DFT results

At the PBE level, cubic CrMg3S4 (Pm-3m) shows a unit cell volume of 139.4 Å³ and a number of formula units Z of 1.
At the LDA level, rhombohedral Zn2Cd2TeSe3 (R3m) shows a unit cell volume (hexagonal axes) of 633.6 Å³ and a number of formula units Z of 3.
At the HSE06 level, orthorhombic Bi2Ni8P (Immm) shows a unit cell volume of 290.9 Å³ and a number of formula units Z of 2.
At the PET-OMat-S (machine-learned potential) level, tetragonal Pt2GdGe2 (P4/nmm) shows a unit cell volume (Z = 2) of 190.0 Å³.
According to r2SCAN, Co4NiPt (Amm2) has a unit cell volume of 138.5 Å³, a number of atoms in the cell of 12 and a volume per atom of 11.54 Å³.
According to r²SCAN+rVV10, monoclinic SnGe4Te5 (Cm) has a unit cell volume of 562.2 Å³ and a number of formula units Z of 2.
According to r2SCAN, orthorhombic CuCe3Si2 (Pnma) has a unit cell volume (24 atoms) of 535.2 Å³.
At the PBEsol level, tetragonal WVC (I-4m2) shows a unit cell volume (Z = 4) of 139.5 Å³.
At the B3LYP level, rhombohedral Cr2Sr3O8 (R-3m) shows a unit cell volume (hexagonal axes) of 558.9 Å³ and a number of formula units Z of 3.
At the r²SCAN+D3(BJ)-ATM level, tetragonal Al8IrHf2 (P4/mmm) shows a unit cell volume of 183.0 Å³ and a number of formula units Z of 1.
According to r2SCAN, Ba3CaZn2 (P4/mmm) has a unit cell volume (6 atoms) of 242.2 Å³.
According to HSE06, tetragonal ordered CaS0.5Te0.5 (P4/mmm) has a unit cell volume of 112.5 Å³, a number of atoms in the cell of 4 and a volume per atom of 28.13 Å³.
At the LDA level, tetragonal SnLi2GeS4 (I-42m) shows a unit cell volume of 306.3 Å³, a number of formula units Z of 2 and a volume per atom of 19.14 Å³.
According to r2SCAN, Ag (Fm-3m) has a unit cell volume (4 atoms) of 69.20 Å³.
At the vdW-DF2 level, rhombohedral Sc4Te3 (R-3m) shows a unit cell volume (hexagonal axes) of 593.7 Å³ and a number of atoms in the cell of 21.
According to PBEsol, Hf4CN (I41md) has a unit cell volume (Z = 4) of 372.5 Å³.
At the HSE06 level, orthorhombic InGaAs2 (Pmc21) shows a unit cell volume of 204.5 Å³, a number of formula units Z of 2 and a volume per atom of 25.57 Å³.
At the PBE level, SrB6 (Pm-3m) shows a unit cell volume of 74.21 Å³, a number of formula units Z of 1 and a volume per atom of 10.60 Å³.
According to PBEsol, orthorhombic FeSbO4 (F222) has a unit cell volume (Z = 4) of 297.2 Å³.
At the r²SCAN+U+rVV10 level, monoclinic FeSeF7 (C2) shows a unit cell volume of 2026 Å³ and a number of atoms in the cell of 144.
According to BLYP, RuIr7 (Fm-3m) has a unit cell volume of 487.3 Å³ and a number of atoms in the cell of 32.
At the r²SCAN+D3(BJ) level, C7H9NO2Se (P1) shows a unit cell volume of 389.6 Å³ and a number of atoms in the cell of 40.
At the r²SCAN-L level, tetragonal GaCd2LiSe4 (I-42m) shows a unit cell volume (Z = 2) of 420.9 Å³.
At the SevenNet-l3i5 (machine-learned potential) level, chalcopyrite Ga2PAs (I-42d) shows a unit cell volume of 354.2 Å³ and a number of formula units Z of 4.
According to r2SCAN, Rb2K2O(NO2)2 (Immm) has a unit cell volume (Z = 2) of 454.3 Å³.
At the PET-MAD-S 1.6 (machine-learned potential) level, trigonal ZnPb2Se2Te (P-3m1) shows a unit cell volume (6 atoms) of 162.8 Å³.
At the r2SCAN level, stishovite (SiO2) (P42/mnm) shows a unit cell volume of 46.80 Å³ and a number of formula units Z of 2.
At the PET-OMAD-S (machine-learned potential) level, orthorhombic InRu3Sc2 (Cmmm) shows a unit cell volume (12 atoms) of 191.5 Å³ and a volume per atom of 15.96 Å³.
According to PET-MAD-S 1.6 (machine-learned potential), hexagonal IrSc6As2 (P-62m) has a unit cell volume of 180.6 Å³, a number of atoms in the cell of 9 and a volume per atom of 20.07 Å³.
According to SevenNet-0 (machine-learned potential), cubic SrF2 (Fm-3m) has a unit cell volume of 201.8 Å³ and a number of atoms in the cell of 12.
At the mBEEF level, tetragonal Au2VNb (P4/mmm) shows a unit cell volume of 63.64 Å³, a number of formula units Z of 1 and a volume per atom of 15.91 Å³.
At the r2SCAN level, AgF3 (R-3c) shows a unit cell volume (hexagonal axes, Z = 6) of 364.3 Å³.